[PBE] BiTlAu2 (P-6m2, hexagonal): density = 12.89 g/cm³, energy above competing phases = 8 meV/atom, cohesive energy = 2.70 eV/atom, states at Fermi level = 0.40 per eV per atom
[r²SCAN] SnGaAg (R3m, rhombohedral): density = 7.718 g/cm³, mean distance to the nearest neighbour = 2.803 Å, lattice constant a = 3.391 Å, lattice constant c = 19.21 Å, mean distance from the Ga site to its 12 nearest neighbours = 3.118 Å
[r²SCAN] Nb3Ba2KO10 (Cmcm, orthorhombic): density = 5.15 g/cm³, energy above competing phases = 13 meV/atom, cohesive energy = 6.33 eV/atom
[r²SCAN] Li4Cu6PS5 (P-6m2): density = 4.00 g/cm³, cohesive energy = 3.56 eV/atom, states at Fermi level = 0.427 per eV per atom
[r²SCAN] Co3Fe4Ge (Im-3m, cubic): density = 8.29 g/cm³, energy above competing phases = 119 meV/atom, cohesive energy = 4.65 eV/atom, states at Fermi level = 0.82 per eV per atom
[r²SCAN+rVV10] TlTaCs2Po4 (I-42m, tetragonal): density = 6.98 g/cm³, energy above competing phases = 13 meV/atom, cohesive energy = 3.32 eV/atom
[r²SCAN+U] CrRbO2 (R-3m, rhombohedral): density = 5.40 g/cm³, energy above competing phases = 21 meV/atom
[r²SCAN] YTlI4 (P21/c, monoclinic): density = 4.87 g/cm³, energy above competing phases = 49 meV/atom, cohesive energy = 3.18 eV/atom
[r²SCAN+U+rVV10] BaCoO2 (P3121): density = 5.71 g/cm³
[r²SCAN] Fe4HfLu (F-43m, cubic): density = 10.65 g/cm³, energy above competing phases = -2 meV/atom, cohesive energy = 5.05 eV/atom, states at Fermi level = 0.27 per eV per atom
[r²SCAN] SnBaLi2 (Fm-3m, cubic): density = 4.34 g/cm³, energy above competing phases = 50 meV/atom, cohesive energy = 2.63 eV/atom, states at Fermi level = 0.08 per eV per atom
[HSEsol] Ba3CsGeCl3 (Pm-3m, cubic): density = 4.24 g/cm³, energy above competing phases = 30 meV/atom
[r²SCAN+rVV10] TlSbTe2 (R-3m, rhombohedral): density = 7.15 g/cm³, energy above competing phases = 20 meV/atom, cohesive energy = 2.76 eV/atom
[r²SCAN+U] Co2SiO4 (Pmn21, orthorhombic): density = 3.89 g/cm³, energy above competing phases = 17 meV/atom; vs experiment: Co2SiO4 (Pnma): density = 4.68 g/cm³
[PBE] Ta4CeB4 (Immm, orthorhombic): density = 12.47 g/cm³, energy above competing phases = 165 meV/atom, cohesive energy = 7.44 eV/atom, states at Fermi level = 0.78 per eV per atom
[r²SCAN] GaMgLi2 (F-43m, cubic): density = 2.62 g/cm³, energy above competing phases = 8 meV/atom, cohesive energy = 2.18 eV/atom, states at Fermi level = 0.28 per eV per atom
[r²SCAN] Ni4N (Pm-3m, cubic): density = 8.16 g/cm³
[r²SCAN+U] MgFeC2O6 (R-3, rhombohedral): density = 3.49 g/cm³; vs experiment: MgFeC2O6 (pistomesite, R-3c): density = 3.42 g/cm³ (single crystal)
[r²SCAN+rVV10] Ca4OCl6 (P63mc, hexagonal): density = 2.71 g/cm³, energy above competing phases = -32 meV/atom, cohesive energy = 4.71 eV/atom
[r²SCAN+U] ReTiSr2O6 (P4/mcc, tetragonal): density = 6.86 g/cm³, states at Fermi level = 0.043 per eV per atom
[r²SCAN] Ce2Sb (I4/mmm): density = 7.16 g/cm³, energy above competing phases = -18 meV/atom, cohesive energy = 4.49 eV/atom, states at Fermi level = 1.26 per eV per atom
[r²SCAN+rVV10] TlPt (P6/mmm, hexagonal): density = 15.42 g/cm³, cohesive energy = 4.39 eV/atom, states at Fermi level = 0.262 per eV per atom
[r²SCAN] Tl5Se3 (R-3m, rhombohedral): density = 8.43 g/cm³, cohesive energy = 2.67 eV/atom, states at Fermi level = 0.323 per eV per atom; vs experiment: Tl5Se3 (Cr5B3 type, P4/n): density = 9.26 g/cm³ (diffraction)
[r²SCAN] TlCl3 (C2/c): density = 3.88 g/cm³, energy above competing phases = 38 meV/atom, cohesive energy = 2.33 eV/atom; vs experiment: TlCl3 (C2/m): density = 4.7 g/cm³ (298 K), cohesive energy = 2.23 eV per atom (heats of formation)
[r²SCAN+rVV10] Td-IrTaTe4: density = 9.15 g/cm³, energy above competing phases = -35 meV/atom, cohesive energy = 4.74 eV/atom, states at Fermi level = 0.15 per eV per atom
[r²SCAN+rVV10] demicheleite-(Br) (BiSBr) (Pnma): density = 6.50 g/cm³, energy above competing phases = -41 meV/atom, cohesive energy = 3.02 eV/atom; vs experiment: density = 6.83 g/cm³ (298 K, X-ray)
[r²SCAN] Sn2Pt2Nb (R3m, rhombohedral): density = 10.09 g/cm³, cohesive energy = 5.20 eV/atom, states at Fermi level = 0.67 per eV per atom
[r²SCAN] CsOsP2O8 (C2/m, monoclinic): density = 4.52 g/cm³, energy above competing phases = -7 meV/atom, cohesive energy = 5.21 eV/atom
[PBEsol] rock-salt CaTe (Fm-3m, cubic): density = 4.472 g/cm³, mean distance to the nearest neighbour = 3.146 Å, lattice constant a = 6.292 Å, mean distance from the Te site to its 6 nearest neighbours = 3.146 Å; vs experiment: density = 4.33 g/cm³ (B1), a = 6.356 Å (NaCl type, 298 K)
[r²SCAN+rVV10] Hf3Tl2Se4Br6 (R-3, rhombohedral): density = 6.57 g/cm³, energy above competing phases = 11 meV/atom, cohesive energy = 4.39 eV/atom
[r²SCAN] xenotime ErPO4: density = 6.25 g/cm³, energy above competing phases = -183 meV/atom
[r²SCAN+U] AlMnLiO4 (Imma, orthorhombic): density = 3.91 g/cm³, energy above competing phases = -31 meV/atom